Y2NiSn2 in C2/m was studied in r2SCAN, where its unit cell volume equals 464.6 Å³ and its number of formula units Z equals 4.
Within PET-MAD-S 1.6+D3(BJ) (machine-learned potential), NaLiZrMoO₆ in R3 is found to have a unit cell volume (hexagonal axes) of 345.6 Å³, a number of atoms in the cell of 30 and a volume per atom of 11.52 Å³.
CuAgB2S4 in I-4 was studied in PBEsol, where its unit cell volume equals 236.0 Å³ and its number of formula units Z equals 2.
Within rev-vdW-DF2, Na₃HS in R3̄c is found to have a unit cell volume (hexagonal axes, Z = 6) of 525.3 Å³.
wurtzite-stannite Ag₂ZnSiS₄ was studied in mBEEF, where its unit cell volume equals 339.1 Å³ and its number of atoms in the cell equals 16.
ScInO3 in R-3c was studied in PBE, where its unit cell volume (hexagonal axes) equals 380.6 Å³, its number of atoms in the cell equals 30 and its volume per atom equals 12.69 Å³.
HfSn₂GeO₈ in Pm was studied in r2SCAN+rVV10, where its unit cell volume equals 154.4 Å³ and its number of formula units Z equals 1.
Within HSE06, Al2Ge2O7 in C2/m is found to have a unit cell volume of 213.6 Å³ and a number of formula units Z of 2.
Within vdW-DF3-opt1, HfZrSe2Te2 in P-3m1 is found to have a unit cell volume (6 atoms) of 161.5 Å³.
Within r2SCAN, Gd2Ni8SiGe in Immm is found to have a unit cell volume of 327.3 Å³, a number of formula units Z of 2 and a volume per atom of 13.64 Å³.
the Pd-Ag-Zn compound PdAgZn₅ in Imma was studied in r2SCAN, where its unit cell volume equals 433.2 Å³, its number of atoms in the cell equals 28 and its volume per atom equals 15.47 Å³.
the barium lead gallium oxide BaPbGa₄O₈ in Imm2 was studied in r2SCAN, where its unit cell volume equals 415.5 Å³ and its number of formula units Z equals 2.
Within r2SCAN, the zirconium niobium boride ZrNbB₄ in P6/mmm is found to have a unit cell volume of 58.38 Å³, a number of atoms in the cell of 6 and a volume per atom of 9.730 Å³.
Within PET-OMAD-S (machine-learned potential), Ta4As3P in C2 is found to have a unit cell volume of 266.7 Å³, a number of atoms in the cell of 16 and a volume per atom of 16.67 Å³.
InGaSbP in R3m was studied in PBEsol, where its unit cell volume (hexagonal axes) equals 1299 Å³ and its number of atoms in the cell equals 48.
the gallium tantalum nitride GaTa₃N₆ in P2₁/m was studied in r2SCAN, where its unit cell volume (20 atoms) equals 214.2 Å³ and its volume per atom equals 10.71 Å³.